First-principles data

| Crystal | Space group | System | Functional | Remark | Result |
|---|---|---|---|---|---|
| Ti8Cu3Zn | P4/mmm, tetragonal | - | r2SCAN | - | ρλ figure of merit along the worst transport axis 51.9 ×10⁻¹⁶ Ω m² |
| Co5FeO12 | C2/m, monoclinic | - | r2SCAN+U+rVV10 | - | Co 3d PDOS per atom integrated over occupied states 6.9; normalized first moment of the occupied Co 3d projected density of states about the VBM -3.27 eV; Fe 3d PDOS per atom integrated over occupied states 5.6; normalized first moment of the occupied Fe 3d projected density of states about the VBM -5.70 eV; O 2p PDOS per atom integrated over occupied states 4.8; normalized first moment of the occupied O 2p projected density of states about the VBM -3.11 eV |
| Mn3O5F | P2/m | - | r2SCAN+U | - | zz component of the F electric-field-gradient tensor in its principal axis system -10.7 ×10²¹ V/m²; η of the EFG at F 0.76 |
| PtPdAl2 | Fm-3m | - | r2SCAN | - | V/N 14.3 Å³ per atom |
| HfTiMoCo | P4mm, tetragonal | - | r2SCAN | - | modulus of rigidity 60.4 GPa; Young's modulus E 161 GPa; Poisson's ratio ν 0.33; ρ 10 g/cc; bulk modulus (K) 159 GPa; universal anisotropy index (5G_V/G_R + K_V/K_R − 6) 0.21 |
| CoAuSe2 | P21/m | - | r2SCAN | - | CIELAB lightness L* 73; a* coordinate in CIELAB color space -3; CIELAB b* (+ yellow, − blue) 8; C* value in CIELAB color space 9 |
| FrBa2Zn2F9 | R3m, rhombohedral | - | r2SCAN | - | mean Bader charge on francium atoms 0.94 e; mean Bader charge on barium atoms 1.74 e; mean Bader charge on zinc atoms 1.49 e; mean Bader charge on fluorine atoms -0.82 e |
| ScPd2Cu2 | C2/m, monoclinic | - | r2SCAN | - | bare intraband plasma frequency ħω_p 5.13 eV; unscreened plasma energy (minimum over polarisation directions) 4.78 eV; ħω of the lowest plasmon 9.32 eV; solar absorptance of an opaque sample 42 %; visible light transmittance of a 10 nm film 25 %; spectral extent of optical hyperbolicity 0.00 eV |
| Pt2InGaAl | P3m1 | - | r2SCAN+rVV10 | - | net magnetic moment μ 0.00 Bohr magnetons per atom |
| ZrTa2W3 | P2/m | - | PBEsol | - | B_0 230 GPa |
| C4H12Br6O4Ta2 | P-1, triclinic | at 1 GPa | HSE06+D3(BJ) | - | frequency of the lowest Γ-point optical mode (negative values denote imaginary frequencies) 31.90 cm⁻¹ |
| tetragonal CuInSe2(110)/tetragonal Ga2AsP(100) [zincblende (110)] stack | - | - | r2SCAN+rVV10 with dielectric-dependent hybrid r2SCAN band edges | not checked against measurements | VBO (CuInSe2 − Ga2AsP) -0.03 eV; CBO (CuInSe2 − Ga2AsP) -1.10 eV |
| beta-CuB4O7 | - | - | r2SCAN | - | root-mean-square displacement of Cu along one axis at 0 K 0.038 Å; root-mean-square displacement of B along one axis at 0 K 0.048 Å; root-mean-square displacement of O along one axis at 0 K 0.047 Å |
| CuC4N10H10Br2 | P-1 | - | HSE06 | - | theoretical E_g 3.01 eV |
| Na2Ca3PbO6 | C2/m | - | r2SCAN | - | mean Bader atomic volume of sodium 7.8 Å^3; mean Bader atomic volume of calcium 11.5 Å^3; mean Bader atomic volume of lead 14.9 Å^3; mean Bader atomic volume of oxygen 15.7 Å^3 |
| Zn3BeO4 | Pmn2_1, orthorhombic | - | r2SCAN | - | band-gap shift per unit pressure 15.5 meV/GPa; theoretical band gap volume deformation potential -2.56 eV; theoretical rate of change of the minimum vertical gap with the natural logarithm of volume -2.56 eV; bulk modulus (K) 166 GPa |
| Mn2Fe4GeSi | P-4m2 | - | r2SCAN | - | DOS(E_F) 0.59 per eV per atom |
| Ba(AsF6)2 | P1, triclinic | interstitial H atom | r2SCAN+rVV10 with HSE06 band edges | - | charge-state transition level (1-/1+) referenced to the VBM 5.08 eV; charge-state transition level (1-/1+) under the CBM 2.97 eV |
| Fe6ZnSi | P4/mmm, tetragonal | - | rMS-RPBEl | - | net magnetic moment μ 1.69 Bohr magnetons per atom |
| TlSbP2S6 | P2_1, monoclinic | - | r2SCAN, static, by perturbation theory | - | powder average of the second-order non-linear coefficient d at zero frequency 17.19 pm/V; largest static nonlinear optical coefficient d for parallel polarisations 33.12 pm/V |
| Ti2N | R-3m, rhombohedral | on the lattice of Mo2N | PBEsol | - | near-Fermi-level density of states (DOS, window half-width ≈ 0.2 eV) 0.910 states/eV per atom; average v_F 2.677 10⁵ m/s; Drude ħω_p (rms average over x, y and z) 4.308 eV; ω_p (basal plane) 4.178 eV; ħω_p,c 4.557 eV; direction-averaged ρλ 8.456 10⁻¹⁶ Ω m² |
| CaGe4O9 | C2, monoclinic | - | Boltzmann equation in the hybrid HSE06 | - | coherence fraction κ_C/κ_L at 300 K (HSE06, BTE) 8.70 %; anisotropy factor κ_lat(max)/κ_lat(min) at T = 300 K from the BTE with the HSE06 hybrid functional 2.48; smallest eigenvalue of κ_lat (HSE06, phonon BTE, T = 300 K) 3.14 W/mK; average fractional linewidth Γ/ω at T = 300 K from the HSE06 phonon BTE 1.87 %; HSE06 lattice thermal conductivity κ_lat at 300 K, averaged over x, y and z 4.7 W/mK |
| ZrRu/AlP(110) | - | - | r2SCAN | - | interfacial energy 0.80 J/m2 |
| LaY2SnC | P4/mmm, tetragonal | 119Sn Mössbauer spectrum | r2SCAN | - | isomer shift (IS) at the Sn site relative to CaSnO3 or SnO2 1.72 mm/s; quadrupole splitting ΔE_Q of Sn -0.59 mm/s; zz component of the Sn electric-field-gradient tensor in its principal axis system 7.13 ×10²¹ V/m²; η of the EFG at Sn 0.00 |
| TaNbO5 | Cc, monoclinic | n-type conduction | HSE06 + spin-orbit coupling | - | 900 K Seebeck coefficient when doped to 1e+18 carriers per cubic centimeter -711 μV K⁻¹; 900 K Seebeck coefficient when doped to 1e+19 carriers per cubic centimeter -513 μV K⁻¹; 900 K Seebeck coefficient when doped to 1e+20 carriers per cubic centimeter -318 μV K⁻¹; 900 K Seebeck coefficient when doped to 1e+21 carriers per cubic centimeter -145 μV K⁻¹ |
| W2Ir3B5 | Imm2, orthorhombic | - | r2SCAN | - | single-crystal elastic constant C11 630 GPa; single-crystal elastic constant C12 162 GPa; single-crystal elastic constant C13 151 GPa; single-crystal elastic constant C22 681 GPa; single-crystal elastic constant C23 233 GPa; single-crystal elastic constant C33 528 GPa |
| Sr2CaAg2Al7 | C2/m | neutral Sr interstitial, 36-atom cell | PBEsol+D3(BJ) | - | near-Fermi-level density of states (DOS, window half-width ≈ 0.4 eV) 0.399 states/eV per atom |
| Ho2NiB4O10 | P2_1/c, monoclinic | at 600 K | r2SCAN+U | - | lattice thermal conductivity along the a axis 5.3 W/mK; b-axis lattice thermal conductivity 5.2 W/mK; lattice part of the thermal conductivity along c 5.7 W/mK |
| Sr2SnO4 | P4_2/ncm, tetragonal | (100) slab, terminated by a half-occupied layer of O over O | r2SCAN | - | E_SS − E_V (filled surface states) 0.31 eV; onset of empty surface states below the bulk CB edge 0.45 eV; isotropic surface stress f (tensile positive) 0.9 N/m |
| TlThTe2Br | P21/m | - | HSE06 | - | theoretical smallest direct gap 2.07 eV; theoretical band-gap energy (incl. SOC) 1.79 eV; theoretical smallest same-k valence-to-conduction gap with SOC 1.96 eV |
| Ni8In2P | P4/mmm, tetragonal | - | PBEsol | - | near-Fermi-level density of states (DOS, window half-width ≈ 0.4 eV) 0.848 states/eV per atom |
| Y5Sc4Pt4 | I4/m, tetragonal | - | r2SCAN | - | B_0 84 GPa |